{"compound": "LaPdAs", "space_group": "I41md", "method": "rev-vdW-DF2", "unit cell volume (12 atoms) [Å³]": 271.1}
{"compound": "monoclinic Ni₃Ag₃Sn₂", "space_group": "Pm", "method": "DFT-r2SCAN", "unit-cell volume [Å³]": 125.5, "number of formula units Z": 1}
{"compound": "hexagonal KWO₃F", "space_group": "P-6", "method": "DFT-r2SCAN", "volume of the unit cell [Å³]": 576.7, "number of formula units Z": 6}
{"compound": "Y2NiMnO6", "space_group": "P21/c", "method": "DFT-r2SCAN", "unit cell volume [Å³]": 215.4, "number of atoms in the cell": 20}
{"compound": "tetragonal Ta₃NbMo₂", "space_group": "I4/mmm", "method": "DFT-r2SCAN", "unit-cell volume [Å³]": 410.6, "number of formula units Z": 4}
{"compound": "hexagonal WMoS₄", "space_group": "P-6m2", "method": "HSE06+D3", "volume of the unit cell [Å³]": 100.2, "number of formula units Z": 1}
{"compound": "beta-TaON", "space_group": "P2₁/c", "method": "DFT-HSE06", "unit cell volume (12 atoms) [Å³]": 127.2, "volume per atom [Å³]": 10.60}
{"compound": "zincblende ZnSe", "space_group": "F-43m", "method": "PET-OMAD-S+D3(BJ) (machine-learned potential)", "unit cell volume (Z = 4) [Å³]": 173.3, "volume per atom [Å³]": 21.66}
{"compound": "rhombohedral KZn₂Cd₂As₃", "space_group": "R-3m", "method": "DFT-PBEsol", "unit-cell volume (hexagonal axes, 24 atoms) [Å³]": 570.5}
{"compound": "Ca2Pd4Ga5", "space_group": "Fmmm", "method": "DFT-r2SCAN", "unit-cell volume [Å³]": 815.3, "number of formula units Z": 4, "volume per atom [Å³]": 18.53}
{"compound": "tetragonal Sr₄Sb₄BiP₃", "space_group": "I4mm", "method": "DFT-r2SCAN", "unit cell volume (24 atoms) [Å³]": 745.4}
{"compound": "cubic AlGa₃P₄", "space_group": "P-43m", "method": "DFT (LDA)", "cell volume [Å³]": 158.3, "number of formula units Z": 1}